DFT results

PBEsol+DMFT gives VAu4 (I4/mmm, no. 139) (+1.5% isotropic strain within the (001) plane) an electronic specific-heat coefficient γ of 26.355 mJ/(mol K²).

r2SCAN gives La2SnO2S3 (Pnma, no. 62) a ρ(300 K) of 5.17 g/cm³, a static bulk modulus of 68 GPa, a bulk modulus B at 0 K of 67 GPa, a bulk modulus B at 300 K of 65 GPa, a Cp(300 K) of 180.8 J/(mol K) and a mass-specific heat capacity at 300 K of 0.344 J/(g K). Experimentally, La2SnO2S3 (orthorhombic) has a density of 5.37 g/cm³ (single crystal, calculated from lattice parameters).

PBEsol gives hexagonal La2O3 (P-3m1, no. 164) a S_298.15 of 130.10 J/(mol K). Measurements on it find a standard entropy of 127.32 J/(mol K) (298 K).

r2SCAN predicts that Co3Ga5 (P-4n2) has an energy above the hull (EAH) of 88 meV per atom, a cohesive energy of 3.66 eV per atom, an electronic DOS g(EF) of 0.13 per eV per atom, an unrenormalised electronic heat capacity coefficient of 2.32 mJ/(mol K²) and a density of 8.20 g/cm³.

PBEsol+DMFT gives Mg2LaNi (Cmcm) an electronic specific-heat coefficient γ of 6.628 mJ/(mol K²).

r2SCAN predicts that ordered Ba0.25Ca0.75Al2 (R3m, no. 160) has an energy above the hull (EAH) of 45 meV per atom, a cohesive energy of 3.39 eV per atom, an electronic DOS g(EF) of 0.48 per eV per atom, an unrenormalised electronic heat capacity coefficient of 3.39 mJ/(mol K²) and a density of 2.93 g/cm³.

r2SCAN gives La4YGa5 (P4/mmm, no. 123) an energy above the hull (EAH) of 74 meV per atom, a cohesive energy of 4.03 eV per atom, an electronic DOS g(EF) of 0.45 per eV per atom, an unrenormalised electronic heat capacity coefficient of 10.6 mJ/(mol K²) and a density of 6.35 g/cm³.

r2SCAN+rVV10 gives PtV2Se6 (C2/m, no. 12) an energy above the hull (EAH) of 27 meV per atom, a cohesive energy of 4.27 eV per atom, an electronic DOS g(EF) of 0.34 per eV per atom, an unrenormalised electronic heat capacity coefficient of 7.29 mJ/(mol K²), a density of 6.84 g/cm³ and an E_form (SOC) of -0.690 eV per atom.

PBEsol+DMFT gives Na2NiO2 (P-3m1, no. 164) an electronic specific-heat coefficient γ of 17.280 mJ/(mol K²).

r2SCAN gives V5CrMn6 (Immm, no. 71) an energy above the hull (EAH) of 0.0 meV per atom, a cohesive energy of 4.05 eV per atom, an electronic DOS g(EF) of 0.48 per eV per atom, an unrenormalised electronic heat capacity coefficient of 13.6 mJ/(mol K²) and a density of 6.54 g/cm³.

r2SCAN gives Hf3CoAl3Si2 (P-62m, no. 189) an energy above the hull (EAH) of 42 meV per atom, a cohesive energy of 5.51 eV per atom, an electronic DOS g(EF) of 0.43 per eV per atom, an unrenormalised electronic heat capacity coefficient of 9.18 mJ/(mol K²), a density of 8.45 g/cm³ and an E_form (SOC) of -0.632 eV per atom.

r2SCAN+rVV10 gives Ag3TeSe2 (C2/m, no. 12) an energy above the hull (EAH) of 101 meV per atom, a cohesive energy of 2.90 eV per atom, an electronic DOS g(EF) of 0.31 per eV per atom, an unrenormalised electronic heat capacity coefficient of 4.44 mJ/(mol K²), a density of 6.91 g/cm³ and an E_form (SOC) of 0.005 eV per atom.

r2SCAN predicts that V14Al (P42/mnm) has an energy above the hull (EAH) of 70 meV per atom, a cohesive energy of 4.60 eV per atom, an electronic DOS g(EF) of 1.01 per eV per atom, an unrenormalised electronic heat capacity coefficient of 35.7 mJ/(mol K²) and a density of 5.97 g/cm³.

r2SCAN predicts that TiCoRhSi (F-43m, no. 216) has an energy above the hull (EAH) of 40 meV per atom, a cohesive energy of 5.67 eV per atom, an electronic DOS g(EF) of 0.11 per eV per atom, an unrenormalised electronic heat capacity coefficient of 1.08 mJ/(mol K²) and a density of 7.67 g/cm³.

r2SCAN+rVV10 predicts that SrBi2Cu2O4Se2 (I4/mmm, no. 139) has an energy above the hull (EAH) of 78 meV per atom, a cohesive energy of 4.14 eV per atom, an electronic DOS g(EF) of 0.55 per eV per atom, an unrenormalised electronic heat capacity coefficient of 14.2 mJ/(mol K²), a density of 7.20 g/cm³ and an E_form (SOC) of -1.151 eV per atom.

r2SCAN predicts that CaAu11Sn (C2/m, no. 12) has an energy above the hull (EAH) of 53 meV per atom, a cohesive energy of 3.48 eV per atom, an electronic DOS g(EF) of 0.27 per eV per atom, an unrenormalised electronic heat capacity coefficient of 8.2 mJ/(mol K²), a density of 15.21 g/cm³ and an E_form (SOC) of -0.174 eV per atom.